Simulation summary

Formula; Symmetry; Case; Method; Result
Li3UN3; Pm-3m; -; DFT (r2SCAN); volume per atom 12 Å^3/atom
Mn₃Cr₂NbP₆O₂₄; P1; -; r2SCAN+U; "dNN(P–O) 1.48 Å; dNN(Mn–O) 1.88 Å; dNN(Nb–O) 1.88 Å; dNN(Cr–O) 1.98 Å"
Sc3Ge6SbTe12; P-1; -; r2SCAN+rVV10; "mass density 5.80 g/cm^3; cohesive energy 3.67 eV/atom"
LuH2Br; R-3m; sheet, 2 layers; r2SCAN+D3(BJ); energy of cleavage 0.3 J/m²